Computed values

Task: estimate the r²SCAN result for hcp Re in P6_3/mmc.
Answer: resistivity ρ at 300 K 15.0 uOhm cm
Experimentally, Re (P63/mmc) has a resistivity of 18.9 μΩ cm (273 K, electrical conductivity).

Q: What does r²SCAN give for MgZr3 in P63/mmc (remark: doubtful)?
A: The resistivity ρ at 300 K is 128.3 uOhm cm.